Simulation summary

## SnF3 in Fm-3m, electrons
r2SCAN + SOC results
S (300 K, doping 1e+18 cm⁻³): -529 uV/K
S (300 K, doping 1e+19 cm⁻³): -332 uV/K
S (300 K, doping 1e+20 cm⁻³): -151 uV/K
S (300 K, doping 1e+21 cm⁻³): -41 uV/K

## CaAl2Si2-type BaCd2As2, p-type carriers
HSE06 + SOC results
S (300 K, doping 1e+18 cm⁻³): 368 uV/K
S (300 K, doping 1e+19 cm⁻³): 205 uV/K
S (300 K, doping 1e+20 cm⁻³): 88 uV/K
S (300 K, doping 1e+21 cm⁻³): 36 uV/K

## Y2TiMoO8 in #82, p-type carriers
r2SCAN + SOC results
S (300 K, doping 1e+18 cm⁻³): 762 uV/K
S (300 K, doping 1e+19 cm⁻³): 564 uV/K
S (300 K, doping 1e+20 cm⁻³): 367 uV/K
S (300 K, doping 1e+21 cm⁻³): 183 uV/K

## Rb5InPb8 in #166, p-type carriers
HSE06 + SOC results
S (300 K, doping 1e+18 cm⁻³): 581 uV/K
S (300 K, doping 1e+19 cm⁻³): 384 uV/K
S (300 K, doping 1e+20 cm⁻³): 197 uV/K
S (300 K, doping 1e+21 cm⁻³): 35 uV/K

## Zr3Pd4Bi2Sb2 in #121, p-type carriers
HSE06 + SOC results
S (300 K, doping 1e+18 cm⁻³): 528 uV/K
S (300 K, doping 1e+19 cm⁻³): 330 uV/K
S (300 K, doping 1e+20 cm⁻³): 137 uV/K
S (300 K, doping 1e+21 cm⁻³): 46 uV/K

## FeB-type TiSi in Pnma, electrons
HSE06 + SOC results
S (300 K, doping 1e+18 cm⁻³): -12 uV/K
S (300 K, doping 1e+19 cm⁻³): -12 uV/K
S (300 K, doping 1e+20 cm⁻³): -13 uV/K
S (300 K, doping 1e+21 cm⁻³): -21 uV/K

## InGa2F9 in #150, p-type carriers
r2SCAN + SOC results
remark: The holes are so heavy that they may hop rather than move in bands, which the calculation assumes
S (300 K, doping 1e+18 cm⁻³): 768 uV/K
S (300 K, doping 1e+19 cm⁻³): 569 uV/K
S (300 K, doping 1e+20 cm⁻³): 372 uV/K
S (300 K, doping 1e+21 cm⁻³): 183 uV/K

## inverse perovskite Ca3SnO, p-type carriers
r2SCAN + SOC results
remark: The undoped crystal's own electrons and holes change the coefficient by 10 μV/K or more up to 10¹⁸ per cm³ at 300 K, up to 10¹⁹ at 600 K and up to 10¹⁹ at 900 K, and the second set's often at heavier doping and lower temperature too. Those values hang on the gap, and on giving electrons and holes the same relaxation time. r2SCAN usually makes a gap too narrow. HSE06 gives these bands a gap of 0.23 eV
S (300 K, doping 1e+19 cm⁻³): 93 uV/K
S (300 K, doping 1e+20 cm⁻³): 45 uV/K

## RuP3 in P-1, electrons
HSE06 + SOC results
S (300 K, doping 1e+18 cm⁻³): -530 uV/K
S (300 K, doping 1e+19 cm⁻³): -334 uV/K
S (300 K, doping 1e+20 cm⁻³): -159 uV/K
S (300 K, doping 1e+21 cm⁻³): -58 uV/K

## BaPt4As6 in #15, p-type carriers
r2SCAN + SOC results
remark: The undoped crystal's own electrons and holes change the coefficient by 10 μV/K or more up to 10¹⁸ per cm³ at 600 K and up to 10¹⁹ at 900 K, and the second set's often at heavier doping and lower temperature too. Those values, of which some even have their sign reversed, hang on the gap, and on giving electrons and holes the same relaxation time. r2SCAN usually makes a gap too narrow. HSE06 gives these bands a gap of 0.64 eV
S (300 K, doping 1e+18 cm⁻³): 469 uV/K
S (300 K, doping 1e+19 cm⁻³): 280 uV/K
S (300 K, doping 1e+20 cm⁻³): 139 uV/K
S (300 K, doping 1e+21 cm⁻³): 37 uV/K

## β-germanium nitride in #176, n-type carriers
HSE06 + SOC results
S (300 K, doping 1e+18 cm⁻³): -326 uV/K
S (300 K, doping 1e+19 cm⁻³): -146 uV/K
S (300 K, doping 1e+20 cm⁻³): -39 uV/K

## Ag2Mo3Te3O16 in #5, n-type carriers
r2SCAN + SOC results
S (300 K, doping 1e+18 cm⁻³): -597 uV/K
S (300 K, doping 1e+19 cm⁻³): -399 uV/K
S (300 K, doping 1e+20 cm⁻³): -207 uV/K
S (300 K, doping 1e+21 cm⁻³): -46 uV/K

## Ba3Ga2O6 in #139, p-type carriers
HSE06 + SOC results
S (300 K, doping 1e+18 cm⁻³): 597 uV/K
S (300 K, doping 1e+19 cm⁻³): 400 uV/K
S (300 K, doping 1e+20 cm⁻³): 214 uV/K
S (300 K, doping 1e+21 cm⁻³): 89 uV/K

## Ca5SeS4 in C2/m, electrons
r2SCAN + SOC results
S (300 K, doping 1e+18 cm⁻³): -502 uV/K
S (300 K, doping 1e+19 cm⁻³): -306 uV/K
S (300 K, doping 1e+20 cm⁻³): -129 uV/K
S (300 K, doping 1e+21 cm⁻³): -35 uV/K

## yttrium(III) selenide (Y2Se3) in #12, p-type carriers
HSE06 + SOC results
S (300 K, doping 1e+18 cm⁻³): 458 uV/K
S (300 K, doping 1e+19 cm⁻³): 269 uV/K
S (300 K, doping 1e+20 cm⁻³): 115 uV/K
S (300 K, doping 1e+21 cm⁻³): 33 uV/K

## As2TeSe2 in #166, p-type carriers
HSE06 + SOC results
S (300 K, doping 1e+18 cm⁻³): 514 uV/K
S (300 K, doping 1e+19 cm⁻³): 319 uV/K
S (300 K, doping 1e+20 cm⁻³): 149 uV/K
S (300 K, doping 1e+21 cm⁻³): 54 uV/K

## SrTe2F10 in #15, n-type carriers
HSE06 + SOC results
S (300 K, doping 1e+18 cm⁻³): -589 uV/K
S (300 K, doping 1e+19 cm⁻³): -391 uV/K
S (300 K, doping 1e+20 cm⁻³): -200 uV/K
S (300 K, doping 1e+21 cm⁻³): -44 uV/K

## Ba3Sr2CaTe6 in #12, n-type carriers
r2SCAN + SOC results
S (300 K, doping 1e+18 cm⁻³): -486 uV/K
S (300 K, doping 1e+19 cm⁻³): -291 uV/K
S (300 K, doping 1e+20 cm⁻³): -119 uV/K
S (300 K, doping 1e+21 cm⁻³): -29 uV/K

## BaAu2SnSeS3 in #1, n-type carriers
HSE06 + SOC results
S (300 K, doping 1e+18 cm⁻³): -375 uV/K
S (300 K, doping 1e+19 cm⁻³): -187 uV/K
S (300 K, doping 1e+20 cm⁻³): -57 uV/K
S (300 K, doping 1e+21 cm⁻³): -47 uV/K

## YAgSn in #186, p-type carriers
r2SCAN + SOC results
remark: The undoped crystal's own electrons and holes change the coefficient by 10 μV/K or more up to 10²⁰ per cm³ at 300 K, up to 10²⁰ at 600 K and up to 10²¹ at 900 K, and the second set's often at heavier doping and lower temperature too. Those values, of which some even have their sign reversed, hang on the overlap, and on giving electrons and holes the same relaxation time. r2SCAN can close a real gap. HSE06 gives these bands no gap
S (300 K, doping 1e+18 cm⁻³): -15 uV/K
S (300 K, doping 1e+19 cm⁻³): -15 uV/K
S (300 K, doping 1e+20 cm⁻³): -15 uV/K
S (300 K, doping 1e+21 cm⁻³): 13 uV/K

## BaSr2O3 in #164, n-type carriers
HSE06 + SOC results
S (300 K, doping 1e+18 cm⁻³): -523 uV/K
S (300 K, doping 1e+19 cm⁻³): -326 uV/K
S (300 K, doping 1e+20 cm⁻³): -146 uV/K
S (300 K, doping 1e+21 cm⁻³): -38 uV/K

## uranyl metaborate (UB2O6) in #15, n-type carriers
r2SCAN + SOC results
remark: The electrons are so heavy that they may hop rather than move in bands, which the calculation assumes
S (300 K, doping 1e+18 cm⁻³): -880 uV/K
S (300 K, doping 1e+19 cm⁻³): -682 uV/K
S (300 K, doping 1e+20 cm⁻³): -484 uV/K
S (300 K, doping 1e+21 cm⁻³): -285 uV/K

## Ba5Bi2OSe in #123, p-type carriers
HSE06 + SOC results
S (300 K, doping 1e+18 cm⁻³): 319 uV/K
S (300 K, doping 1e+19 cm⁻³): 144 uV/K
S (300 K, doping 1e+20 cm⁻³): 27 uV/K

## Ba5Nb4O15 in #164, n-type carriers
HSE06 + SOC results
S (300 K, doping 1e+18 cm⁻³): -551 uV/K
S (300 K, doping 1e+19 cm⁻³): -355 uV/K
S (300 K, doping 1e+20 cm⁻³): -184 uV/K
S (300 K, doping 1e+21 cm⁻³): -106 uV/K